{"formula": "trigonal Nb₃CrC₂N₂", "sg": "P3m1, trigonal", "case": "on the lattice of Nb3MoC2N2", "xc": "MS-B86bl", "density of states within about 0.2 eV of the Fermi level [states/eV per atom]": 0.588}
{"formula": "trigonal SrZn₂As₂", "sg": "P3̄m1, trigonal", "xc": "DFT (r2SCAN)", "mean Bader basin volume (Sr) [Å³]": 19.1, "mean Bader basin volume (Zn) [Å³]": 15.6, "mean Bader basin volume (As) [Å³]": 30.8}